compound, space group, case, functional, remark, result
PtAg₂, "P2/m, no. 10", "(001) surface, 12.3 Å thick film", r2SCAN+SOC, -, density of states N(E) averaged over approximately E_F ± 0.2 eV 0.410 states/eV per atom
ZrTaSe2Te2, P-3m1, at 0.5 GPa, r2SCAN+rVV10+SOC, -, density of states N(E) averaged over approximately E_F ± 0.2 eV 0.464 states/eV per atom
Ni₄In₃Sn₂Sb, "P3m1, no. 156", "biaxially strained by -3.6% in the (0001) plane, cell otherwise fixed", GGA-PBEsol, -, density of states N(E) averaged over approximately E_F ± 0.2 eV 0.345 states/eV per atom; strain energy E_s 39.06 meV per atom; avg. in-plane stress (+ = tension) -10.36 GPa
Cu2SiSe3, Imm2, at 2 GPa, r2SCAN+D3(BJ)+SOC, -, density of states N(E) averaged over approximately E_F ± 0.2 eV 0.060 states/eV per atom
SrAg₃, "R3̄m, no. 166", -, r²SCAN, -, density of states N(E) averaged over approximately E_F ± 0.2 eV 0.337 states/eV per atom; average Fermi velocity 8.721 10⁵ m/s
Sc₃GeSe₂, "Immm, no. 71", -, TM, -, density of states N(E) averaged over approximately E_F ± 0.2 eV 0.326 states/eV per atom
Ti₃Se₃S₂Te, "P1, no. 1", -, r2SCAN+rVV10, -, density of states N(E) averaged over approximately E_F ± 0.2 eV 0.228 states/eV per atom
MnFeRhGe, "F4̄3m, no. 216", under biaxial strain of -0.8% in the (111) plane, HISS, "doubtful: the run may have ended in a false, metastable or unconverged electronic or spin state", density of states N(E) averaged over approximately E_F ± 0.2 eV 0.424 states/eV per atom; spin polarization near E_F -41.22 %; highest spin magnetic moment among all atomic sites 3.940 μB